First-principles data

1. YPt2Si (Pnma): r²SCAN, from the Fermi surface average unscreened plasma frequency 2.81 eV